First-principles data

GGA-PBE gives Na4CoO4 [P-1] a unit cell volume of 254.2 Å³ and a number of atoms in the cell of 18.

GGA-PBEsol predicts that Fe3Co4Si (iron cobalt silicide) [I4/mmm] has a unit cell volume of 172.6 Å³, a number of atoms in the cell of 16 and a volume per atom of 10.79 Å³.

SCAN+rVV10 predicts that MgYIr4 intermetallic [F-43m] has a unit cell volume of 393.1 Å³, a number of atoms in the cell of 24 and a volume per atom of 16.38 Å³.

PET-MAD-S 1.6 (machine-learned potential) gives ScZn2 intermetallic [Cmmm] a unit cell volume of 102.5 Å³ and a number of formula units Z of 2.

r²SCAN gives antifluorite Na2Te a unit cell volume of 386.0 Å³ and a number of formula units Z of 4.

DFT-LDA predicts that Pb3CdS2Se2 [R3m] has a unit cell volume (hexagonal axes, Z = 3) of 598.4 Å³ and a volume per atom of 24.93 Å³.

GGA-PBE gives Cu2ZnSnS4 [I-4] a unit cell volume of 327.0 Å³ and a number of atoms in the cell of 16.

r²SCAN gives BaCaSeTe [Cm] a unit cell volume of 1109 Å³, a number of atoms in the cell of 32 and a volume per atom of 34.64 Å³.

PET-OMat-S (machine-learned potential) gives Cd2Zn6S5Se3 [P3m1] a unit cell volume (16 atoms) of 365.8 Å³.

GGA-PBEsol predicts that In2GeSiO7 [Cm] has a unit cell volume of 274.5 Å³ and a number of atoms in the cell of 22.

DFT-LDA gives MgScCuPt intermetallic [P4mm] a unit cell volume of 62.64 Å³ and a number of atoms in the cell of 4.

r2SCAN+rVV10 predicts that La2CBr2 [P-3m1] has a unit cell volume (Z = 1) of 141.1 Å³.

r²SCAN predicts that WSiC2 [R3m] has a unit cell volume (hexagonal axes) of 139.7 Å³ and a number of atoms in the cell of 12.

r2SCAN+rVV10 gives W2S5 (tungsten sulfide) [R3m] a unit cell volume (hexagonal axes, Z = 6) of 852.2 Å³.

PET-MAD-S 1.6 (machine-learned potential) gives W2O5 (tungsten oxide) [C2/c] a unit cell volume of 329.0 Å³ and a number of formula units Z of 4.

MACE-MPA-0 (machine-learned potential) predicts that LiIn2Sn intermetallic [Fm-3m] has a unit cell volume of 409.6 Å³ and a number of formula units Z of 4.

r2SCAN+D4 gives W6PoSe5S6 [C2/m] a unit cell volume of 1450 Å³ and a number of atoms in the cell of 72.

HSE predicts that MgHf2N (magnesium hafnium nitride) [C2/m] has a unit cell volume of 137.9 Å³ and a number of atoms in the cell of 8.

SG4 predicts that TaNi2Si2 (tantalum nickel silicide) [Fmmm] has a unit cell volume (20 atoms) of 251.9 Å³.

r²SCAN predicts that La4ZnCdAs8 (lanthanum zinc cadmium arsenide) [I-42m] has a unit cell volume of 691.2 Å³ and a number of atoms in the cell of 28.

GGA-PBEsol gives HfCo3B (hafnium cobalt boride) [Pm-3m] a unit cell volume (5 atoms) of 55.36 Å³ and a volume per atom of 11.07 Å³.

GGA-PBEsol predicts that filled skutterudite LaRu4P12 has a unit cell volume (34 atoms) of 517.5 Å³ and a volume per atom of 15.22 Å³.

r²SCAN gives Zn5STe4 [R3m] a unit cell volume (hexagonal axes) of 801.6 Å³ and a number of formula units Z of 3.

MACE-MPA-0 (machine-learned potential) gives Cu4Ti3Al intermetallic [Im-3m] a unit cell volume of 228.0 Å³, a number of atoms in the cell of 16 and a volume per atom of 14.25 Å³.